Computed values

When cubic perovskite NaZnF3 is calculated with PET-OMAD-S (machine-learned potential), the lowest optical phonon frequency at Γ (imaginary shown as negative) is -79.27 cm-1. We ran PBE on MoP [P-6m2] and found that its lowest optical phonon frequency at Γ (imaginary shown as negative) is 392.3 cm-1. When ScPt2In [Fm-3m] is calculated with r2SCAN, the lowest optical phonon frequency at Γ (imaginary shown as negative) is 61.83 cm-1. When ordered Si0.5Ge0.5 [#156] (+3% (0001) biaxial strain, out-of-plane dimension fixed) is calculated with PBEsol, the lowest optical phonon frequency at Γ (imaginary shown as negative) is 56.37 cm-1.